compound & space group & case & method & remark & result \\
\hline
BeSrSbH & P3m1 & - & PET-MAD-S 1.6 (machine-learned potential) & - & minimum optical phonon frequency ω$_{min}$ at the Γ point (imaginary modes negative) 120.9 1/cm \\
TiIn$_2$H$_6$ & C2/m & - & rVV10 & doubtful & minimum optical phonon frequency ω$_{min}$ at the Γ point (imaginary modes negative) -187.6 1/cm \\
BSb (boron antimonide) & P4$_2$/mnm & - & DFT-PBEsol & - & minimum optical phonon frequency ω$_{min}$ at the Γ point (imaginary modes negative) 27.50 1/cm \\
Al$_2$Rh$_3$Ru$_3$ & Pmmm & - & hybrid DFT (HSE06) & - & minimum optical phonon frequency ω$_{min}$ at the Γ point (imaginary modes negative) -86.63 1/cm \\
WPt2Cu & P4/mmm & - & SG4 & - & minimum optical phonon frequency ω$_{min}$ at the Γ point (imaginary modes negative) 102.5 1/cm \\
PtSrO$_3$ & Imma & +2% biaxial strain in the (100) plane & hybrid DFT (HSE06) & - & minimum optical phonon frequency ω$_{min}$ at the Γ point (imaginary modes negative) 115.9 1/cm \\
AgPt$_5$ & P4/mmm & - & hybrid DFT (HSE06) & - & minimum optical phonon frequency ω$_{min}$ at the Γ point (imaginary modes negative) 39.88 1/cm \\
WTi$_2$ & I4/mmm & +3% biaxial strain in the (001) plane & HISS & - & minimum optical phonon frequency ω$_{min}$ at the Γ point (imaginary modes negative) 72.57 1/cm \\
Pb$_3$MgS$_4$ & C2/m & - & DFT (r2SCAN) & - & minimum optical phonon frequency ω$_{min}$ at the Γ point (imaginary modes negative) 47.53 1/cm \\
SnLaMg & P4/nmm & - & DFT-PBEsol & - & minimum optical phonon frequency ω$_{min}$ at the Γ point (imaginary modes negative) 59.91 1/cm; phonon-limited in-plane resistivity ρ$_{ab}$ at room temperature 57.54 μΩ·cm; phonon-limited resistivity along the c axis at room temperature 96.75 μΩ·cm; dimensionless electron–phonon coupling λ$_{el}$-ph 0.367; electronic MFP λ$_e$ (T = 300 K) 4.162 nm \\
AlAgSr$_2$ & Fm$\bar{3}$m & - & MACE-MPA-0 (machine-learned potential) & - & minimum optical phonon frequency ω$_{min}$ at the Γ point (imaginary modes negative) 41.36 1/cm \\
Hf$_3$S$_4$Te$_2$ & P$\bar{3}$m1 & - & r2SCAN+rVV10 & - & minimum optical phonon frequency ω$_{min}$ at the Γ point (imaginary modes negative) 16.86 1/cm \\
BaMgBiH & P4/nmm & - & SevenNet-l3i5 (machine-learned potential) & - & minimum optical phonon frequency ω$_{min}$ at the Γ point (imaginary modes negative) 39.51 1/cm \\
Zn$_5$Sr & P6/mmm & - & DFT (r2SCAN) & - & minimum optical phonon frequency ω$_{min}$ at the Γ point (imaginary modes negative) 91.93 1/cm \\
Cs$_2$SeF$_2$Cl$_4$ & I4/mmm & - & DFT (r2SCAN) & - & minimum optical phonon frequency ω$_{min}$ at the Γ point (imaginary modes negative) -28.01 1/cm; ε$_∞$ (isotropic average) 2.881; polarization-averaged long-wavelength refractive index 1.697; birefringence n$_∥$ − n$_⊥$ relative to the optic axis -0.202 \\
Mn2AlB2 MAB phase & Cmmm & +1% uniaxial strain along [100] & DFT (r2SCAN) & - & minimum optical phonon frequency ω$_{min}$ at the Γ point (imaginary modes negative) 225.7 1/cm \\
Ca$_2$SrBaO$_2$Te$_2$ & P3m1 & - & hybrid DFT (HSE06) & - & minimum optical phonon frequency ω$_{min}$ at the Γ point (imaginary modes negative) 47.14 1/cm \\
InRhTiMg & F$\bar{4}$3m & on the lattice of MgTiRhAl & PET-OMat-S+D3(BJ) (machine-learned potential) & - & minimum optical phonon frequency ω$_{min}$ at the Γ point (imaginary modes negative) 204.2 1/cm \\
Ga$_4$Cu$_8$Mn$_2$TiSc & I4/mmm & - & PET-OMat-S (machine-learned potential) & - & minimum optical phonon frequency ω$_{min}$ at the Γ point (imaginary modes negative) 40.75 1/cm \\
Zr$_3$MgN & Pmmm & -3.6% biaxial strain in the (100) plane, other dimensions held & PET-OMAD-S (machine-learned potential) & - & minimum optical phonon frequency ω$_{min}$ at the Γ point (imaginary modes negative) 145.9 1/cm \\
SnBrI$_3$ & P2$_1$ & - & r2SCAN+D3(BJ) & - & minimum optical phonon frequency ω$_{min}$ at the Γ point (imaginary modes negative) 13.29 1/cm \\
rutile titanium dioxide & P4$_2$/mnm & - & DFT-PBEsol & doubtful: two programs disagree under PBEsol & minimum optical phonon frequency ω$_{min}$ at the Γ point (imaginary modes negative) 66.31 1/cm \\
In$_4$As$_3$Sb & Amm2 & - & DFT-PBEsol & metallic, and in good metals electrons carry most of the heat; the lattice part leaves out scattering by electrons, so may be too high & minimum optical phonon frequency ω$_{min}$ at the Γ point (imaginary modes negative) 32.85 1/cm; lattice thermal conductivity at room temperature, averaged over x, y and z 10.92 W/(m·K); average κ$_L$ at room temperature (isotopically pure) 10.95 W/(m·K) \\
GaIn$_5$As$_2$Sb$_4$ & C2 & +1.5% biaxial strain in the (001) plane & SOGGA & - & minimum optical phonon frequency ω$_{min}$ at the Γ point (imaginary modes negative) 38.86 1/cm \\
2H-silver & - & +6.75% shear strain between [0001] and [11-20] & DFT (LDA) & - & minimum optical phonon frequency ω$_{min}$ at the Γ point (imaginary modes negative) 64.29 1/cm \\
Mg4GeTe3S2 & Cm & on the lattice of Mg4GeSe3S2 & DFT-PBEsol & - & minimum optical phonon frequency ω$_{min}$ at the Γ point (imaginary modes negative) 55.56 1/cm \\
orthorhombic cesium lead bromide & Pnma & -1.2% uniaxial strain along [100] & DFT (r2SCAN) & - & minimum optical phonon frequency ω$_{min}$ at the Γ point (imaginary modes negative) 19.33 1/cm; ε$_∞$ (isotropic average) 3.650; polarization-averaged long-wavelength refractive index 1.910 \\
RhAlLi$_2$O$_4$ & P2/m & - & DFT (LDA) & - & minimum optical phonon frequency ω$_{min}$ at the Γ point (imaginary modes negative) 203.3 1/cm \\
In$_3$Sc$_5$N$_8$ & Pmmm & - & PET-OMAD-S (machine-learned potential) & - & minimum optical phonon frequency ω$_{min}$ at the Γ point (imaginary modes negative) 105.4 1/cm \\
CaIn2S3O & Cm & - & DFT-PBEsol & - & minimum optical phonon frequency ω$_{min}$ at the Γ point (imaginary modes negative) 76.76 1/cm; ε$_∞$ (isotropic average) 5.952; polarization-averaged long-wavelength refractive index 2.440 \\
CdPd$_3$ & Pm$\bar{3}$m & - & hybrid DFT (HSE06) & - & minimum optical phonon frequency ω$_{min}$ at the Γ point (imaginary modes negative) 127.8 1/cm \\
L21 AlCu$_2$Ti & - & +1.6% biaxial strain in the (001) plane & EAM (force field) & - & minimum optical phonon frequency ω$_{min}$ at the Γ point (imaginary modes negative) 154.0 1/cm \\